Li$_{2}$NaF$_{3}$ in P$\bar{6}$2m
functional: r²SCAN+rVV10
atomic volume: 12.4 Å3/atom

AlB2-type MoB$_{2}$, at 5 GPa
functional: DFT (LDA)
density of states within about 0.2 eV of the Fermi energy: 0.475 states/eV per atom
mean carrier speed at the Fermi energy: 6.650 10⁵ m/s

P$_{2}$H$_{6}$SSe in P$\bar{1}$
functional: r²SCAN+D4
magnetic moment: 0.00 μB/atom

CoTe$_{2}$, 2D form, 2L, parallel, top-layer Te over bottom-layer Co
functional: rev-vdW-DF2
density of states within about 0.2 eV of the Fermi energy: 0.570 states/eV per atom

ordered In$_{0.5}$Ga$_{0.5}$As$_{0.5}$Sb$_{0.5}$ in P4mm
functional: optB88-vdW
atomic volume: 27.9 Å3/atom

ordered K$_{0.5}$Na$_{0.5}$AlO$_{2}$ in I$\bar{4}$
functional: r²SCAN, of the electrons alone, at long wavelengths
real part of the refractive index: 1.600
optical birefringence: 0.005

FrRa2SbBr2 in P-3m1
functional: r²SCAN+rVV10
theoretical E$_{g}$ (direct): 1.09 eV

Bi$_{2}$Mg$_{2}$Ba in P$\bar{3}$m1, (11$\bar{2}$0) facet
functional: r²SCAN+rVV10
surface energy γ: 0.64 J/m²

NaTl3VCl6 in R-3m
functional: r²SCAN+U
density: 4.50 g/cm³
decomposition energy (negative if stable): 47 meV atom⁻¹

PbHgF6 in P312
functional: HSE06, on r²SCAN's cells
pressure derivative of the energy gap calculated with HSE06: 17 meV per GPa
HSE06 hydrostatic gap deformation potential ∂E$_{g}$/∂ln V: -0.43 eV

B2 MgAg in Pm-3m, +4.5% biaxial strain in the (001) plane
functional: PBE+D3(BJ)
theoretical bandgap energy: 0.00 eV
observed: unstrained MgAg (Pm-3m): band gap 0 eV (metallic, no gap)

AlGaB in P$\bar{3}$m1
functional: DFT-r2SCAN
magnetic moment: 0.00 μB/atom